## Zr(PO4)F (C2/c), interstitial F
r2SCAN with HSE06 band edges results
transition level above valence band (0/-1): 0.93 eV
transition level below conduction band (0/-1): 5.20 eV

## Li2Tl3MoF9 (No. 164)
r2SCAN+U results
sizes of spin moments (with spin-orbit coupling, Mo): 1.12 μB
net spin moment (with spin-orbit coupling): 2.00 μB per formula unit

## Zr6FeSe2 (No. 189)
r²SCAN results
mean field temperature: 320 K
Curie Weiss temperature: 320 K
magnon bandwidth: 292 meV

## Nb10Ge6N (No. 162)
r²SCAN results
plasma frequency: 3.09 eV
rms Fermi velocity: 3.15 ×10⁵ m/s
resistivity times mean free path: 17.3 ×10⁻¹⁶ Ω m²
lowest plasma frequency: 2.91 eV
highest plasma frequency: 3.43 eV
resistivity times mean free path along best axis: 14.6 ×10⁻¹⁶ Ω m²

## AuSeO4 (P-1), at 300 K
r2SCAN+rVV10 results
frequency below which heat is carried (50%): 37 cm-1

## MgSnSi4O10 (No. 130)
r²SCAN results
energy above hull: 99 meV/atom
cohesive energy: 5.99 eV/atom
density: 3.37 g/cm³
formation energy with spin-orbit coupling: -2.733 eV/atom

## K3NaZr2O6 (C2/m)
r²SCAN results
hole mass (at 17° from [10−1]): 2.3 m_e
hole mass (along b): 5.2 m_e
hole mass (at 10° from [101]): 7.8 m_e

## AuTe2I (No. 51)
HSE06 + SOC results
undoped Seebeck coefficient (300 K): 5 μV/K
undoped Seebeck coefficient (600 K): 14 μV/K
undoped Seebeck coefficient (900 K): 18 μV/K

## In3Ga3PSb5 (No. 25)
r²SCAN results
formation energy: 0.05 eV per atom

## CdGa2SiN4 (No. 148)
HSE06, on the structure from r2SCAN results
electronic permittivity in HSE06: 3.66

## SrScInCl6 (No. 163)
r2SCAN+rVV10 results
energy above hull: 48 meV/atom
cohesive energy: 4.12 eV/atom
density: 2.79 g/cm³

## Y11Ni4Al9 (No. 65)
r²SCAN results
states at the Fermi level per eV per atom of its element (Y 4d): 0.57
states at the Fermi level per eV per atom of its element (Ni 3d): 0.25
states at the Fermi level per eV per atom of its element (Al 3p): 0.28

## GaB4AsP3Sb (P1)
GGA-PBEsol results
hole mass (harmonic mean over directions): 0.316 m_e
shear modulus (Hill average): 106.6 GPa
Young's modulus (Hill average): 250.8 GPa
highest zone-centre vibration of the computed cell: 736.0 cm⁻¹
energy of mixing from GaB4P4Sb and GaB4As4Sb in the I-4 structure: 1.719 meV/atom
Poisson's ratio (Hill average): 0.177

## La4PTe2Se (No. 10)
r2SCAN+rVV10 results
absorption of a small sphere in water (400 to 700 nm): 11 μm²/μm³
absorption of a small sphere in water (700 to 1350 nm): 22 μm²/μm³

## SrPt2Zn3 (No. 191)
PET-OMat-S (machine-learned potential) results
elastic constant C44: 41.34 GPa
Poisson's ratio (Hill average): 0.313
longitudinal speed of sound in a polycrystal: 3.685 km/s
transverse speed of sound in a polycrystal: 1.923 km/s
elastic Debye temperature: 240.3 K

## CdSnSb2 (No. 122), (100) plane strained biaxially by +1.2%
PET-MAD-S 1.6+D3(BJ) (machine-learned potential) results
lowest optical phonon at the zone centre (negative if imaginary): 39.95 cm⁻¹

## V5Cr4Ni (No. 123)
r²SCAN results
nearest neighbours (V–Cr): 2.51 Å
nearest neighbours (V–Ni): 2.53 Å

## TlZrS2Cl (No. 11)
r2SCAN+rVV10 results
volume: 26.0 Å³ per atom

## B2S3 (No. 167)
r2SCAN+rVV10 results
energy above hull: 79 meV/atom
cohesive energy: 4.77 eV/atom
density: 2.19 g/cm³
measured: B2S3 (monoclinic, P21/c): density = 1.93 g/cm³; B2S3 (phase not stated): cohesive energy = 4.4 eV per atom (heats of formation)

## Fe2TiGa (Fm-3m)
r²SCAN results
net magnetic moment: 0.92 μB per atom

## ZnVF6 (No. 2)
HSE06 results
calculated least direct gap: 3.27 eV

## Ir2S3 (No. 60), Cl at the S position, Wyckoff position 8d at (0.15, 0.11, 0.39), chemical potential limit that minimizes the defect formation energy
r2SCAN with HSE06 band edges results
remark: further charges may be stable
formation energy with Fermi level at valence band top (charge +1): 0.91 eV
formation energy with Fermi level at valence band top (charge 0): 2.53 eV

## MgScZr2C (No. 123)
HSE06 results
density of states within about 0.2 eV of the Fermi level: 0.354 states/eV per atom

## Ti2N(10-11) surface (No. 162), 6.5 Å thick
r²SCAN results
surface energy: 2.41 J/m²